Calculated properties

Sn3HfS4Se4 (Pm, no. 6), isolated sheet, 1-layer slab
functional: PBE+D3(BJ)
cleavage energy: 0.35 J/m²